formula & symmetry & theory & remark & formation enthalpy [eV atom⁻¹] & measured \\
\hline
elemental sulfur & P3121 & r2SCAN+rVV10 & - & 0.04 & S (monoclinic, P21/c): formation enthalpy = 0.3 kJ/mol (relative to orthorhombic S) \\
RbPd(SO4)2 & P-1 & r²SCAN & - & -1.34 & - \\
CsBaTeF & P4/nmm & rSCAN & doubtful: it includes the strain energy of another functional's geometry & -2.32 & - \\
Ge6W8Mo3As6Te5Se2S15 & P3 & r2SCAN+rVV10 & - & -0.53 & - \\
TmHO & F-43m & r²SCAN & - & -2.58 & - \\
strontium hafnium oxide & Pnma & r²SCAN & - & -3.65 & formation enthalpy = -426.26 kcal/mol (298 K) \\
zinc-blende copper monoiodide & - & HSEsol & - & -0.36 & formation enthalpy = -67.8 kJ/mol, or -0.351 eV/atom (marshite, 298 K) \\
Fe14CoGa & Cmmm & PBEsol & - & -0.03 & - \\
HfTi2SiC4 & P3m1 & TM & - & -0.18 & - \\
HfWIn4 & F-43m & r²SCAN & - & 0.67 & - \\
CrCo2Ni9 & P4/mmm & r²SCAN & - & 0.03 & - \\
Mn6AlSi & P4/mmm & r²SCAN & - & -0.23 & - \\
orthoferrite YbFO & Pnma & HSE06, corrected for spin-orbit coupling & - & -2.60 & - \\
Ti3S4 & Cmmm & r²SCAN & - & -1.59 & - \\
Y4Se3S & Pm-3m & PBEsol & - & -1.92 & - \\
SrAgBi & P63/mmc & r2SCAN+rVV10 & - & -0.71 & - \\
scandium oxysulphide & P-3m1 & PBEsol & - & -3.15 & Sc2O2S (hexagonal, P63/mmc): formation enthalpy = -3.789 eV/atom (298 K) \\
B1 lithium bromide & - & vdW-DF2 & - & -1.68 & formation enthalpy = -83.9 kcal/mol (NaCl type, 298 K) \\
Sc8FeSn2 & Immm & r²SCAN & - & -0.33 & - \\
Mg2Hg2S3Se & R3m & r²SCAN & - & -0.90 & - \\
YFeCo3B & P6/mmm & r²SCAN & - & -0.25 & - \\
C2H12ClNNa2O8P2 & P21/m & r2SCAN+rVV10 & - & -1.24 & - \\
MoPt2 & Immm & r²SCAN & - & -0.39 & - \\
RbCu2VS4 & Ama2 & r2SCAN+D4 & - & -0.97 & - \\
Ba2SrCaC4O12 & Pm & PBEsol & - & -2.35 & - \\
NpMoO4(OH)2 & P-1 & r²SCAN & - & -2.14 & - \\
Tl3InP2Sb2 & C2 & PBEsol & - & 0.13 & - \\
Nb2SbSe2 & P21/m & r2SCAN+rVV10 & - & -0.77 & - \\
Ta4Sb2AsP & P-3m1 & PBEsol & - & -0.19 & - \\
pyrite-type silicon(IV) oxide & Pa-3 & r²SCAN & - & -2.48 & SiO2 (α): formation enthalpy = -910.86 kJ/mol (298 K) \\
RuCo2Pt5Ni2 & P2/m & optB86b-vdW & doubtful: it includes the strain energy of another functional's geometry & -0.03 & - \\
Sr2SnSe5 & P21212 & vdW-DF2 & - & -1.22 & - \\